{"compound": "BaInZn", "space_group": "P63/mmc", "method": "r2SCAN", "hyperbolic spectral bandwidth Δ(ħω) [eV]": 0.00, "⟨ε2^inter⟩ (800–2500 nm)": 39}
{"compound": "AgMg2Rh2Zn5", "space_group": "P4/mbm", "method": "r2SCAN", "hyperbolic spectral bandwidth Δ(ħω) [eV]": 0.00, "⟨ε2^inter⟩ (800–2500 nm)": 52}
{"compound": "Ce2Ni2Si2Y", "space_group": "R-3m", "method": "r2SCAN", "hyperbolic spectral bandwidth Δ(ħω) [eV]": 0.00, "⟨ε2^inter⟩ (800–2500 nm)": 41}
{"compound": "Cr2Ni9Ga", "space_group": "P4/mmm", "method": "r2SCAN", "hyperbolic spectral bandwidth Δ(ħω) [eV]": 0.00, "⟨ε2^inter⟩ (800–2500 nm)": 58}
{"compound": "Ag2La4N", "space_group": "I4/mmm", "method": "r2SCAN", "hyperbolic spectral bandwidth Δ(ħω) [eV]": 0.00, "⟨ε2^inter⟩ (800–2500 nm)": 24}
{"compound": "Y2RhZn", "space_group": "P21/m", "method": "r2SCAN", "hyperbolic spectral bandwidth Δ(ħω) [eV]": 0.00, "⟨ε2^inter⟩ (800–2500 nm)": 41}
{"compound": "Bi2GaZr6", "space_group": "P-62m", "method": "r2SCAN", "hyperbolic spectral bandwidth Δ(ħω) [eV]": 0.00, "⟨ε2^inter⟩ (800–2500 nm)": 34}
{"compound": "IrMg4Pt3", "space_group": "P4/mmm", "method": "r2SCAN", "hyperbolic spectral bandwidth Δ(ħω) [eV]": 0.00, "⟨ε2^inter⟩ (800–2500 nm)": 43}
{"compound": "Al3Ga8Sr3", "space_group": "Immm", "method": "r2SCAN", "hyperbolic spectral bandwidth Δ(ħω) [eV]": 0.00, "⟨ε2^inter⟩ (800–2500 nm)": 42}
{"compound": "Ca2Ag4InAl3", "space_group": "P-4m2", "method": "r2SCAN", "hyperbolic spectral bandwidth Δ(ħω) [eV]": 0.00, "⟨ε2^inter⟩ (800–2500 nm)": 33}
{"compound": "Pd2RhY4", "space_group": "R-3m", "method": "r2SCAN", "hyperbolic spectral bandwidth Δ(ħω) [eV]": 0.00, "⟨ε2^inter⟩ (800–2500 nm)": 36}
{"compound": "Mg3RhSr", "space_group": "P21/m", "method": "r2SCAN", "hyperbolic spectral bandwidth Δ(ħω) [eV]": 0.00, "⟨ε2^inter⟩ (800–2500 nm)": 38}